When laurionite-type Pb(OH)I is calculated with DFT-r2SCAN, the F_vib including zero-point energy at 50 K is 94 meV atom⁻¹, the F_vib including zero-point energy at 100 K is 87 meV atom⁻¹, the F_vib including zero-point energy at 200 K is 64 meV atom⁻¹, the F_vib including zero-point energy at 298 K is 32 meV atom⁻¹, the F_vib including zero-point energy at 600 K is -103 meV atom⁻¹ and the F_vib including zero-point energy at 1000 K is -335 meV atom⁻¹.
We ran DFT-r2SCAN on Ca2MgS3 in P-3m1 and found that its F_vib including zero-point energy at 50 K is 39 meV atom⁻¹, its F_vib including zero-point energy at 100 K is 37 meV atom⁻¹, its F_vib including zero-point energy at 200 K is 23 meV atom⁻¹, its F_vib including zero-point energy at 298 K is 0.0 meV atom⁻¹, its F_vib including zero-point energy at 600 K is -114 meV atom⁻¹ and its F_vib including zero-point energy at 1000 K is -324 meV atom⁻¹.
We ran DFT-r2SCAN on high-temperature clinoenstatite (MgSiO3) in No. 15 and found that its F_vib including zero-point energy at 50 K is 92 meV atom⁻¹, its F_vib including zero-point energy at 100 K is 92 meV atom⁻¹, its F_vib including zero-point energy at 200 K is 87 meV atom⁻¹, its F_vib including zero-point energy at 298 K is 76 meV atom⁻¹, its F_vib including zero-point energy at 600 K is 11 meV atom⁻¹ and its F_vib including zero-point energy at 1000 K is -126 meV atom⁻¹.
When HfCoP in Pnma is calculated with DFT-r2SCAN, the F_vib including zero-point energy at 50 K is 43 meV atom⁻¹, the F_vib including zero-point energy at 100 K is 41 meV atom⁻¹, the F_vib including zero-point energy at 200 K is 28 meV atom⁻¹, the F_vib including zero-point energy at 298 K is 6 meV atom⁻¹, the F_vib including zero-point energy at 600 K is -104 meV atom⁻¹ and the F_vib including zero-point energy at 1000 K is -308 meV atom⁻¹.
We ran r²SCAN+rVV10 on rhombohedral Ge5Te6 in No. 166 and found that its F_vib including zero-point energy at 50 K is 18 meV atom⁻¹, its F_vib including zero-point energy at 100 K is 11 meV atom⁻¹, its F_vib including zero-point energy at 200 K is -18 meV atom⁻¹, its F_vib including zero-point energy at 298 K is -59 meV atom⁻¹, its F_vib including zero-point energy at 600 K is -228 meV atom⁻¹ and its F_vib including zero-point energy at 1000 K is -513 meV atom⁻¹.
When tetragonal LaAlGe in No. 109 is calculated with DFT-r2SCAN, the F_vib including zero-point energy at 50 K is 32 meV atom⁻¹, the F_vib including zero-point energy at 100 K is 28 meV atom⁻¹, the F_vib including zero-point energy at 200 K is 8 meV atom⁻¹, the F_vib including zero-point energy at 298 K is -22 meV atom⁻¹, the F_vib including zero-point energy at 600 K is -156 meV atom⁻¹ and the F_vib including zero-point energy at 1000 K is -394 meV atom⁻¹.
When Ba2NiO4 in I4/mmm is calculated with r²SCAN+U, the F_vib including zero-point energy at 50 K is 45 meV atom⁻¹, the F_vib including zero-point energy at 100 K is 43 meV atom⁻¹, the F_vib including zero-point energy at 200 K is 30 meV atom⁻¹, the F_vib including zero-point energy at 298 K is 8 meV atom⁻¹, the F_vib including zero-point energy at 600 K is -101 meV atom⁻¹ and the F_vib including zero-point energy at 1000 K is -303 meV atom⁻¹.
We ran r²SCAN+rVV10 on hexagonal LaGaBi2 in No. 191 and found that its F_vib including zero-point energy at 50 K is 16 meV atom⁻¹, its F_vib including zero-point energy at 100 K is 7 meV atom⁻¹, its F_vib including zero-point energy at 200 K is -25 meV atom⁻¹, its F_vib including zero-point energy at 298 K is -68 meV atom⁻¹, its F_vib including zero-point energy at 600 K is -247 meV atom⁻¹ and its F_vib including zero-point energy at 1000 K is -545 meV atom⁻¹.
We ran r²SCAN+rVV10 on rhombohedral CdInSbTe in No. 160 and found that its F_vib including zero-point energy at 50 K is 18 meV atom⁻¹, its F_vib including zero-point energy at 100 K is 10 meV atom⁻¹, its F_vib including zero-point energy at 200 K is -20 meV atom⁻¹, its F_vib including zero-point energy at 298 K is -62 meV atom⁻¹, its F_vib including zero-point energy at 600 K is -235 meV atom⁻¹ and its F_vib including zero-point energy at 1000 K is -525 meV atom⁻¹.
When orthorhombic Sr2SnN2 in No. 64 is calculated with DFT-r2SCAN, the F_vib including zero-point energy at 50 K is 42 meV atom⁻¹, the F_vib including zero-point energy at 100 K is 39 meV atom⁻¹, the F_vib including zero-point energy at 200 K is 23 meV atom⁻¹, the F_vib including zero-point energy at 298 K is -3 meV atom⁻¹, the F_vib including zero-point energy at 600 K is -123 meV atom⁻¹ and the F_vib including zero-point energy at 1000 K is -340 meV atom⁻¹.
When hexagonal RbNiBr3 in No. 194 is calculated with r²SCAN+U+rVV10, the F_vib including zero-point energy at 50 K is 18 meV atom⁻¹, the F_vib including zero-point energy at 100 K is 10 meV atom⁻¹, the F_vib including zero-point energy at 200 K is -20 meV atom⁻¹, the F_vib including zero-point energy at 298 K is -62 meV atom⁻¹, the F_vib including zero-point energy at 600 K is -235 meV atom⁻¹ and the F_vib including zero-point energy at 1000 K is -524 meV atom⁻¹.
When Mn2Al3 in P4132 is calculated with DFT-r2SCAN, the F_vib including zero-point energy at 50 K is 44 meV atom⁻¹, the F_vib including zero-point energy at 100 K is 42 meV atom⁻¹, the F_vib including zero-point energy at 200 K is 31 meV atom⁻¹, the F_vib including zero-point energy at 298 K is 10 meV atom⁻¹, the F_vib including zero-point energy at 600 K is -95 meV atom⁻¹ and the F_vib including zero-point energy at 1000 K is -292 meV atom⁻¹.
We ran DFT-r2SCAN on monoclinic CdBeSe2 in No. 8 and found that its F_vib including zero-point energy at 50 K is 38 meV atom⁻¹, its F_vib including zero-point energy at 100 K is 34 meV atom⁻¹, its F_vib including zero-point energy at 200 K is 15 meV atom⁻¹, its F_vib including zero-point energy at 298 K is -14 meV atom⁻¹, its F_vib including zero-point energy at 600 K is -144 meV atom⁻¹ and its F_vib including zero-point energy at 1000 K is -375 meV atom⁻¹.
We ran DFT-r2SCAN on CaLaO2(O2) in Cm and found that its F_vib including zero-point energy at 50 K is 53 meV atom⁻¹, its F_vib including zero-point energy at 100 K is 51 meV atom⁻¹, its F_vib including zero-point energy at 200 K is 38 meV atom⁻¹, its F_vib including zero-point energy at 298 K is 16 meV atom⁻¹, its F_vib including zero-point energy at 600 K is -91 meV atom⁻¹ and its F_vib including zero-point energy at 1000 K is -288 meV atom⁻¹.
When cubic Bi3Al5S12 in No. 230 is calculated with DFT-r2SCAN, the F_vib including zero-point energy at 50 K is 42 meV atom⁻¹, the F_vib including zero-point energy at 100 K is 38 meV atom⁻¹, the F_vib including zero-point energy at 200 K is 22 meV atom⁻¹, the F_vib including zero-point energy at 298 K is -3 meV atom⁻¹, the F_vib including zero-point energy at 600 K is -123 meV atom⁻¹ and the F_vib including zero-point energy at 1000 K is -339 meV atom⁻¹.
We ran DFT-r2SCAN on HfZrO4 in No. 4 and found that its F_vib including zero-point energy at 50 K is 69 meV atom⁻¹, its F_vib including zero-point energy at 100 K is 68 meV atom⁻¹, its F_vib including zero-point energy at 200 K is 60 meV atom⁻¹, its F_vib including zero-point energy at 298 K is 45 meV atom⁻¹, its F_vib including zero-point energy at 600 K is -36 meV atom⁻¹ and its F_vib including zero-point energy at 1000 K is -200 meV atom⁻¹.
We ran r²SCAN+U on monoclinic Mg(VO)2(PO4)2 in No. 12 and found that its F_vib including zero-point energy at 50 K is 92 meV atom⁻¹, its F_vib including zero-point energy at 100 K is 91 meV atom⁻¹, its F_vib including zero-point energy at 200 K is 85 meV atom⁻¹, its F_vib including zero-point energy at 298 K is 73 meV atom⁻¹, its F_vib including zero-point energy at 600 K is 4 meV atom⁻¹ and its F_vib including zero-point energy at 1000 K is -138 meV atom⁻¹.
When SrAgF4 in I4/mcm is calculated with DFT-r2SCAN, the F_vib including zero-point energy at 50 K is 40 meV atom⁻¹, the F_vib including zero-point energy at 100 K is 37 meV atom⁻¹, the F_vib including zero-point energy at 200 K is 21 meV atom⁻¹, the F_vib including zero-point energy at 298 K is -4 meV atom⁻¹, the F_vib including zero-point energy at 600 K is -124 meV atom⁻¹ and the F_vib including zero-point energy at 1000 K is -341 meV atom⁻¹.
When monoclinic Na2ZnGe2S6 in No. 9 is calculated with DFT-r2SCAN, the F_vib including zero-point energy at 50 K is 38 meV atom⁻¹, the F_vib including zero-point energy at 100 K is 34 meV atom⁻¹, the F_vib including zero-point energy at 200 K is 16 meV atom⁻¹, the F_vib including zero-point energy at 298 K is -12 meV atom⁻¹, the F_vib including zero-point energy at 600 K is -138 meV atom⁻¹ and the F_vib including zero-point energy at 1000 K is -365 meV atom⁻¹.
We ran DFT-r2SCAN on tetragonal SnRuSbO6 in No. 102 and found that its F_vib including zero-point energy at 50 K is 73 meV atom⁻¹, its F_vib including zero-point energy at 100 K is 72 meV atom⁻¹, its F_vib including zero-point energy at 200 K is 65 meV atom⁻¹, its F_vib including zero-point energy at 298 K is 51 meV atom⁻¹, its F_vib including zero-point energy at 600 K is -26 meV atom⁻¹ and its F_vib including zero-point energy at 1000 K is -184 meV atom⁻¹.
When cubic Th3As4 in No. 220 is calculated with r²SCAN+rVV10, the F_vib including zero-point energy at 50 K is 24 meV atom⁻¹, the F_vib including zero-point energy at 100 K is 19 meV atom⁻¹, the F_vib including zero-point energy at 200 K is -5 meV atom⁻¹, the F_vib including zero-point energy at 298 K is -39 meV atom⁻¹, the F_vib including zero-point energy at 600 K is -190 meV atom⁻¹ and the F_vib including zero-point energy at 1000 K is -449 meV atom⁻¹.
We ran r²SCAN+U on monoclinic Mn3(PO4)2 in No. 14 and found that its F_vib including zero-point energy at 50 K is 83 meV atom⁻¹, its F_vib including zero-point energy at 100 K is 82 meV atom⁻¹, its F_vib including zero-point energy at 200 K is 73 meV atom⁻¹, its F_vib including zero-point energy at 298 K is 57 meV atom⁻¹, its F_vib including zero-point energy at 600 K is -23 meV atom⁻¹ and its F_vib including zero-point energy at 1000 K is -183 meV atom⁻¹.
When monoclinic NiV2O6 in No. 12 is calculated with r²SCAN+U, the F_vib including zero-point energy at 50 K is 75 meV atom⁻¹, the F_vib including zero-point energy at 100 K is 74 meV atom⁻¹, the F_vib including zero-point energy at 200 K is 66 meV atom⁻¹, the F_vib including zero-point energy at 298 K is 51 meV atom⁻¹, the F_vib including zero-point energy at 600 K is -29 meV atom⁻¹ and the F_vib including zero-point energy at 1000 K is -189 meV atom⁻¹.
When cubic Pt2Sc2O7 in No. 227 is calculated with DFT-r2SCAN, the F_vib including zero-point energy at 50 K is 74 meV atom⁻¹, the F_vib including zero-point energy at 100 K is 73 meV atom⁻¹, the F_vib including zero-point energy at 200 K is 66 meV atom⁻¹, the F_vib including zero-point energy at 298 K is 53 meV atom⁻¹, the F_vib including zero-point energy at 600 K is -23 meV atom⁻¹ and the F_vib including zero-point energy at 1000 K is -179 meV atom⁻¹.